Calculations on skutterudite cobalt triarsenide with r2SCANh yield a calculated E$_g$ (direct) of 0.63 eV. In experiments on it, the band gap is 0.18 eV (skutterudite, polycrystal, hot-pressed, resistivity).
Calculations on interstitial Zn in CdZn2S3 (Cc) (in the growth that favours it most) with r2SCAN with HSE06 band edges yield a formation energy (charge +2, Fermi level at VBM) of -1.26 eV and a formation energy (charge 0, Fermi level at VBM) of 3.67 eV.